At the r2SCAN+rVV10 shifted to the HSE06 gap level, K2AgPu2S6 (space group #12) shows a calculated optical absorption onset relative to Eg of 0.08 eV, an optical absorption edge at 10 μm⁻¹ (direct transitions only) of 0.86 eV, an optical absorption coefficient for vertical transitions at a wavelength of 589 nm of 19 per μm and a theoretical maximum power conversion efficiency of a 0.5 μm thick solar cell from direct absorption of 22.1 %. At the r2SCAN+rVV10 shifted to the HSE06 gap level, C22H10Br2F4 (space group #2) shows a calculated optical absorption onset relative to Eg of 0.00 eV, an optical absorption edge at 10 μm⁻¹ (direct transitions only) of 3.20 eV, an optical absorption coefficient for vertical transitions at a wavelength of 589 nm of 0.00 per μm and a theoretical maximum power conversion efficiency of a 0.5 μm thick solar cell from direct absorption of 2.4 %. At the r2SCAN+U shifted to the HSE06 gap level, Sr5Ca3Mn5Ti3O24 (space group P1) shows a calculated optical absorption onset relative to Eg of 0.28 eV, an optical absorption edge at 10 μm⁻¹ (direct transitions only) of 2.79 eV, an optical absorption coefficient for vertical transitions at a wavelength of 589 nm of 0.012 per μm and a theoretical maximum power conversion efficiency of a 0.5 μm thick solar cell from direct absorption of 14.2 %. At the r2SCAN+rVV10 shifted to the HSE06 gap level, CsGdHgTe3 (space group #63) shows a calculated optical absorption onset relative to Eg of 0.16 eV, an optical absorption edge at 10 μm⁻¹ (direct transitions only) of 2.59 eV, an optical absorption coefficient for vertical transitions at a wavelength of 589 nm of 3.3 per μm and a theoretical maximum power conversion efficiency of a 0.5 μm thick solar cell from direct absorption of 23.7 %. According to r2SCAN+rVV10 shifted to the HSE06 gap, Ag2AlAsSe4 (space group #82) has a calculated optical absorption onset relative to Eg of 0.32 eV, an optical absorption edge at 10 μm⁻¹ (direct transitions only) of 1.97 eV, an optical absorption coefficient for vertical transitions at a wavelength of 589 nm of 22 per μm and a theoretical maximum power conversion efficiency of a 0.5 μm thick solar cell from direct absorption of 21.5 %. According to r2SCAN+rVV10 shifted to the HSE06 gap, C14H14B2CuN2O8S4 (space group #2) has a calculated optical absorption onset relative to Eg of 0.96 eV, an optical absorption edge at 10 μm⁻¹ (direct transitions only) of 3.44 eV, an optical absorption coefficient for vertical transitions at a wavelength of 589 nm of 0.00 per μm and a theoretical maximum power conversion efficiency of a 0.5 μm thick solar cell from direct absorption of 6.5 %. At the r2SCAN shifted to the HSE06 gap+SOC level, Bi2S2ICl (space group #25) shows a calculated optical absorption onset relative to Eg of 0.39 eV, an optical absorption edge at 10 μm⁻¹ (direct transitions only) of 1.64 eV and a theoretical maximum power conversion efficiency of a 0.5 μm thick solar cell from direct absorption of 21.3 %. According to r2SCAN shifted to the HSE06 gap+SOC, Tl2PbGeCl6 (space group #12) has a calculated optical absorption onset relative to Eg of 0.13 eV, an optical absorption edge at 10 μm⁻¹ (direct transitions only) of 3.10 eV, an optical absorption coefficient for vertical transitions at a wavelength of 589 nm of 1.6 per μm and a theoretical maximum power conversion efficiency of a 0.5 μm thick solar cell from direct absorption of 19.1 %.